{"compound": "half-Heusler ScAuSn", "space_group": "F-43m", "method": "r2SCAN meta-GGA", "unit cell volume (12 atoms) [Å³]": 270.1}
{"compound": "tetragonal AgAlSnS₄", "space_group": "I-4", "method": "r2SCAN meta-GGA", "unit cell volume [Å³]": 338.5, "number of atoms in the cell": 14}
{"compound": "trigonal Ir₂RhAg", "space_group": "P3m1", "method": "DFT (PBE)", "unit cell volume [Å³]": 60.40, "number of formula units Z": 1, "volume per atom [Å³]": 15.10}
{"compound": "hexagonal TiNi₃", "space_group": "P6₃/mmc", "method": "PET-OMat-S (machine-learned potential)", "unit cell volume [Å³]": 93.39, "number of formula units Z": 2}
{"compound": "PtNi3GeSi3", "space_group": "Pm", "method": "DFT-LDA", "unit cell volume (Z = 1) [Å³]": 101.7, "volume per atom [Å³]": 12.72}
{"compound": "orthorhombic Rh₅CuAl₆", "space_group": "Cmmm", "method": "r2SCAN meta-GGA", "unit cell volume (Z = 2) [Å³]": 316.7, "volume per atom [Å³]": 13.20}
{"compound": "trigonal Ir₃Ge₂", "space_group": "P-3m1", "method": "r2SCAN meta-GGA", "unit cell volume [Å³]": 76.83, "number of formula units Z": 1, "volume per atom [Å³]": 15.37}
{"compound": "tetragonal Sc₄Cr₆RuGe₆", "space_group": "I4mm", "method": "DFT (PBE)", "unit cell volume (34 atoms) [Å³]": 547.4}
{"compound": "Sc2Mg2Tc", "space_group": "I4/mmm", "method": "r2SCAN meta-GGA", "unit cell volume [Å³]": 208.5, "number of atoms in the cell": 10, "volume per atom [Å³]": 20.85}
{"compound": "tetragonal ordered Zr₃Cd₀.₅Zn₀.₅", "space_group": "P4/mmm", "method": "DFT (PBEsol)", "unit cell volume [Å³]": 168.2, "number of atoms in the cell": 8}
{"compound": "orthorhombic Cu₂SnO₃", "space_group": "Imm2", "method": "DFT (PBEsol)", "unit cell volume [Å³]": 154.0, "number of atoms in the cell": 12}
{"compound": "B2 ZnCu", "method": "PET-OMat-S (machine-learned potential)", "unit cell volume [Å³]": 25.92, "number of atoms in the cell": 2}